Crystal, Symmetry, Method, Result
SnCa, #63, PBEsol, volume of the unit cell (Z = 4) 235.0 Å³
HgCdSe2, #156, r2SCAN+rVV10, cell volume (4 atoms) 115.7 Å³; volume per atom 28.93 Å³
SnTl2TeS2, #62, r2SCAN+rVV10, cell volume V (24 atoms) 728.2 Å³
Al3Zr5N, #193, r2SCAN, unit cell volume 330.8 Å³; number of formula units Z 2
Mo2WGe4Si2, #42, MACE-MPA-0 (machine-learned potential), volume of the unit cell (36 atoms) 535.8 Å³; volume per atom 14.88 Å³
cubic Laves phase Ni2Ca, -, MACE-MPA-0 (machine-learned potential), unit-cell volume 371.1 Å³; number of formula units Z 8
MnB, Cmcm, r2SCAN, volume of the unit cell (8 atoms) 66.72 Å³
PbSn3In4, #121, RPBE, conventional cell volume 486.0 Å³; number of formula units Z 2
In3AlMg2O8, #166, r2SCAN, volume of the unit cell (hexagonal axes) 502.5 Å³; number of formula units Z 3
TiHf3S4, #42, PBEsol, unit cell volume (32 atoms) 515.1 Å³; volume per atom 16.10 Å³
GaInO3, #15, SevenNet-l3i5 (machine-learned potential), cell volume (Z = 8) 512.8 Å³
Pt2CoFe, #25, EAM (force field), cell volume V 103.0 Å³; number of formula units Z 2; volume per atom 12.88 Å³
Al4Se3S3, #1, r2SCAN, unit cell volume 236.8 Å³; number of atoms in the cell 10
MoCeO4Cl, #7, SCAN, cell volume 436.8 Å³; number of formula units Z 4; volume per atom 15.60 Å³
BiSnCl5, Cc, r2SCAN+rVV10, unit cell volume (28 atoms) 727.2 Å³
ZnMg5Ba3Sb6, #157, r2SCAN, cell volume V 479.6 Å³; number of formula units Z 1
GaMo3N5, Cm, r2SCAN+rVV10, unit cell volume 1112 Å³; number of atoms in the cell 108
Ba5Sb2OS, #123, r2SCAN, unit cell volume 330.3 Å³; number of atoms in the cell 9
β-lithium aluminide, -, r2SCAN, cell volume 254.9 Å³; number of formula units Z 8
In2ZnIr2, #15, r2SCAN, cell volume V 359.2 Å³; number of formula units Z 4
MgZnSn2O6, R3, BLYP, volume of the conventional unit cell (hexagonal axes) 373.3 Å³; number of formula units Z 3; volume per atom 12.44 Å³
MoRu3, Pm-3m, r2SCAN-L, unit-cell volume (4 atoms) 57.07 Å³; volume per atom 14.27 Å³
rutile germanium dioxide, -, r2SCAN+rVV10, unit cell volume (Z = 2) 55.50 Å³
GaPN2, #189, r2SCAN+rVV10, volume of the conventional unit cell (12 atoms) 141.2 Å³; volume per atom 11.76 Å³